Computed values

With DFT-r2SCAN, we obtain for hexagonal PtLiSb (P6_3mc) a unit cell volume (Z = 2) of 111.1 Å³ and a volume per atom of 18.51 Å³.
Calculations on Pr6Fe13Sb (I4/mcm) with DFT-r2SCAN yield a unit cell volume (Z = 4) of 1578 Å³.
Calculations on K2Ag2F9 (C2/m) with r2SCAN+rVV10 yield a unit cell volume (26 atoms) of 393.4 Å³.
With DFT-r2SCAN, we obtain for K2NiF4-type MnSr2O4 a unit cell volume (14 atoms) of 178.6 Å³.
Calculations on orthorhombic Ga3Re (Cmmm) with DFT-PBE yield a unit cell volume (Z = 8) of 607.4 Å³.
With MACE-MPA-0+D3(BJ) (machine-learned potential), we obtain for rhombohedral TaNaSe3 (R3c) a unit cell volume (hexagonal axes) of 709.0 Å³ and a number of formula units Z of 6.
With DFT-r2SCAN, we obtain for hexagonal palladium monotelluride a unit cell volume of 87.04 Å³, a number of formula units Z of 2 and a volume per atom of 21.76 Å³.
Calculations on tetragonal ordered ScVGe0.5Si0.5 (P4mm) with PET-OMat-S (machine-learned potential) yield a unit cell volume (6 atoms) of 101.5 Å³.
With DFT-r2SCAN, we obtain for hexagonal Ta4FeS8 (P6_3/mmc) a unit cell volume of 469.6 Å³ and a number of atoms in the cell of 26.
With PBE+D3(BJ), we obtain for trigonal SnGa2CdO6 (P-3m1) a unit cell volume of 124.5 Å³ and a number of formula units Z of 1.
With r2SCAN+rVV10, we obtain for TaNbRuCu (P2/m) a unit cell volume of 60.76 Å³ and a number of formula units Z of 1.
Calculations on monoclinic Zn2SiGeN4 (Pc) with DFT (LDA) yield a unit cell volume of 168.6 Å³, a number of formula units Z of 2 and a volume per atom of 10.54 Å³.